DFT results

Ti2NbPd in Fm-3m, cubic was studied in r2SCAN+rVV10, where its volume of the conventional unit cell equals 253.4 Å³ and its number of formula units Z equals 4. Sc4W2Si3C3 in C2/c, monoclinic was studied in DFT-r2SCAN, where its cell volume V equals 699.8 Å³, its number of formula units Z equals 4 and its volume per atom equals 14.58 Å³. AuInTe2 in I4/mcm, tetragonal was studied in PET-MAD-S 1.6 (machine-learned potential) (remark: doubtful: it relaxed to a cell whose proportions differ from the given one's by over 8%), where its volume of the conventional unit cell equals 437.7 Å³, its number of formula units Z equals 4 and its volume per atom equals 27.36 Å³. PtAu3 in P4/mmm, tetragonal was studied in BEEF-vdW, where its volume of the conventional unit cell (Z = 1) equals 71.50 Å³. Within DFT-r2SCAN, V6Mo3Ti2Cr in Immm is found to have a unit cell volume (24 atoms) of 340.5 Å³. Mg3SeTe2 in P3m1 was studied in MACE-MPA-0 (machine-learned potential), where its conventional cell volume equals 190.7 Å³ and its number of formula units Z equals 1. Within DFT-HSE06, wurtzite AlSb in P6_3mc, hexagonal is found to have a volume of the conventional unit cell (Z = 2) of 117.4 Å³. Within DFT-HSE06, InAl3P2As2 in Amm2 is found to have a unit cell volume of 366.7 Å³, a number of atoms in the cell of 16 and a volume per atom of 22.92 Å³.